{"formula": "mercurous molybdate", "sg": "C2/c", "xc": "HSE06", "energy of formation [eV per atom]": -1.2}
{"formula": "Rh(SO4)F", "sg": "P-1", "xc": "r2SCAN", "distance to the next valence band [eV]": 0.05}
{"formula": "Cu6SnWSe4S4", "sg": "Imm2", "xc": "HSE06", "energy of mixing from Cu6SnWSe8 and Cu6SnWS8 in the F-43m structure [meV/atom]": 2.333}
{"formula": "YBiO2S", "sg": "P3m1", "xc": "r2SCAN", "largest Pockels coefficient [pm/V]": 9.84, "largest n3r [pm/V]": 165, "largest n3r over the permittivity along the field [pm/V]": 5.81}
{"formula": "BaCrS2", "sg": "P4/nmm", "xc": "r2SCAN", "energy of formation [eV per atom]": -1.7}
{"formula": "MgGaAlTeSe3", "sg": "P1", "xc": "r²SCAN and r²SCAN+rVV10", "refractive indices for light polarised (at θ = 85° from z and φ = 52° from x)": 2.401, "refractive indices for light polarised (at θ = 74° from z and φ = −39° from x)": 2.415, "refractive indices for light polarised (at θ = 17° from z and φ = 158° from x)": 2.466}
{"formula": "Ba13Sn8Si6As22", "sg": "I-42m", "case": "As antisite on the Si site (As_Si), site 4d at 0 0.5 0.25", "xc": "r²SCAN+rVV10 with HSE06 band edges", "transition level above valence band (+1/0) [eV]": 0.90, "transition level below conduction band (+1/0) [eV]": 0.28, "transition level above valence band (0/-1) [eV]": 1.01, "transition level below conduction band (0/-1) [eV]": 0.17}
{"formula": "tellurium tetrabromide", "sg": "C2/c", "case": "neutral He in an interstitial position (He_i), 30-atom cell, Te-rich", "xc": "r²SCAN+D3(BJ)", "defect formation energy [eV]": 0.3}
{"formula": "V2RuSi", "sg": "Ama2", "case": "99Ru Mössbauer resonance", "xc": "r2SCAN", "isomer shift against Ru metal (Ru) [mm/s]": -0.13, "quadrupole coupling (Ru) [mm/s]": 0.53, "field gradient Vzz (Ru) [×10²¹ V/m²]": 6.82, "field gradient's asymmetry (Ru)": 0.20}
{"formula": "Ba3V4O13", "sg": "C2/c", "xc": "r²SCAN+U", "calculated band gap [eV]": 3.4}
{"formula": "CsAuBr6", "sg": "P-1", "xc": "r²SCAN+rVV10", "elastic constant (C45) [GPa]": 4.1, "elastic constant (C46) [GPa]": -0.8, "elastic constant (C56) [GPa]": 2.4}
{"formula": "CaAg2F8", "sg": "I422", "xc": "r2SCAN", "remark": "signs depend on the cell's orientation", "electrons' part of the Pockels coefficient (r41) [pm/V]": 0.00}
{"formula": "Ag2BiScSe4", "sg": "P2/m", "xc": "r²SCAN + spin-orbit coupling", "remark": "The undoped crystal's own electrons and holes change the coefficient by 10 μV/K or more up to 10¹⁸ per cm³ at 600 K and up to 10¹⁹ at 900 K, and the second set's often at heavier doping and lower temperature too. Those values hang on the gap, and on giving electrons and holes the same relaxation time. r2SCAN usually makes a gap too narrow. HSE06 gives these bands a gap of 0.70 eV", "undoped conductivity over relaxation time (third, 300 K) [×10¹⁸ per Ω m s]": 7.2e-05, "undoped conductivity over relaxation time (third, 600 K) [×10¹⁸ per Ω m s]": 0.028, "undoped conductivity over relaxation time (third, 900 K) [×10¹⁸ per Ω m s]": 0.31}
{"formula": "Ni2InS3", "sg": "Pc", "xc": "HSE06", "calculated band gap [eV]": 0.1}
{"formula": "CuCdAlTe3", "sg": "Cm", "case": "N on Te's site, site 2a at 0.15 0 0.88, in the growth that favours it most", "xc": "r²SCAN+rVV10 with HSE06 band edges", "formation energy with Fermi level at valence band top (charge 0) [eV]": 3.38, "formation energy with Fermi level at valence band top (charge -1) [eV]": 3.42}
{"formula": "NiCr2O4", "sg": "I41/amd", "xc": "r²SCAN+U", "hole mass (in the ab plane) [m_e]": 2.3, "hole mass (along c) [m_e]": 3.4}
{"formula": "Mg4VO5", "sg": "R-3m", "case": "temperature: 300", "xc": "Boltzmann equation in PET-OMat, on a structure that the potential relaxed and DFT didn't", "remark": "without scattering by spins", "mean lattice thermal conductivity at 300 K by the Boltzmann equation in a learned potential [W/(m K)]": 20.33, "lattice thermal conductivity in its best direction at 300 K by the Boltzmann equation in a learned potential [W/(m K)]": 22.77, "lattice thermal conductivity in its worst direction at 300 K by the Boltzmann equation in a learned potential [W/(m K)]": 15.47, "ratio of the best direction's lattice thermal conductivity to the worst's at 300 K by the Boltzmann equation in a learned potential": 1.47, "mean lattice thermal conductivity with one isotope of each element at 300 K by the Boltzmann equation in a learned potential [W/(m K)]": 21.68, "lattice thermal conductivity along a at 300 K by the Boltzmann equation in a learned potential [W/(m K)]": 22.77}
{"formula": "PdAg2S", "sg": "Cmcm", "xc": "r2SCAN", "density [g/cm³]": 8.46, "energy above competing phases [meV/atom]": 38, "cohesive energy [eV/atom]": 3.39, "states at Fermi level [per eV per atom]": 0.10}
{"formula": "Al8SbAs7", "sg": "F-43m", "xc": "r2SCAN", "remark": "signs depend on the cell's orientation", "ions' part of the Pockels coefficient (r41) [pm/V]": -0.65}
{"formula": "La4SnSe3", "sg": "I4/mmm", "xc": "r²SCAN-L", "calculated band gap [eV]": 0.0}
{"formula": "rhombohedral InF3(0001) contacted by cubic TmMg(111)", "xc": "r²SCAN+rVV10 with HSE06 band edges", "remark": "this method failed a lab check: a barrier's change between two metals on one substrate; 4f levels left out", "electron barrier [eV]": 0.0499, "hole barrier [eV]": 6.39}
{"formula": "SrZnOS", "sg": "Pca21", "xc": "HSE06", "calculated least direct gap [eV]": 3.50, "calculated band gap with spin-orbit coupling [eV]": 3.49}
{"formula": "Pd8Zn2P", "sg": "P4/mmm", "xc": "r2SCAN", "permittivity at 633 nm (ε1)": -7.6, "permittivity at 633 nm (ε2)": 24}
{"formula": "HfTiAsP", "sg": "P-6m2", "case": "Na at the Hf position (Na_Hf), 1 in 8", "xc": "SG4", "remark": "doubtful: it includes the strain energy of another functional's geometry", "substitution energy [eV]": 3.2}
{"formula": "LaI2Cl", "sg": "Cmcm", "xc": "r²SCAN+rVV10", "volume [Å³ per atom]": 36}
{"formula": "Fm-3m LaBi(100) on Fm-3m GeTe(100)", "xc": "r²SCAN+rVV10", "shortest distance across [Å]": 2.88, "interface dipole [eV]": -0.57}
{"formula": "Zr4Cr", "sg": "I4/m", "xc": "r2SCAN", "shear modulus [GPa]": 24.8, "Young's modulus [GPa]": 67.7, "Poisson ratio": 0.37, "density [g/cm³]": 6.38, "hydrostatic bulk modulus [GPa]": 84.3, "universal anisotropy index": 4.3}
{"formula": "Mn2Pd8Te", "sg": "Immm", "xc": "r2SCAN", "nearest neighbours (Pd–Te) [Å]": 2.54, "nearest neighbours (Mn–Pd) [Å]": 2.69, "nearest neighbours (Pd–Pd) [Å]": 2.71}
{"formula": "Ge5TeSe4", "sg": "C2/m", "xc": "r²SCAN+rVV10", "net moment [μB per atom]": 0.0}
{"formula": "TbNiIrAs2", "sg": "P4/nmm", "case": "(103)-oriented surface, no spin", "xc": "r2SCAN", "work function [eV]": 4.3}
{"formula": "Na2AgF6", "sg": "P21/c", "xc": "r2SCAN", "bulk modulus [GPa]": 20}
{"formula": "C24H56BiI9N4", "sg": "P-1", "xc": "LDA", "remark": "doubtful: it includes the strain energy of another functional's geometry", "energy of formation [eV per atom]": -0.4}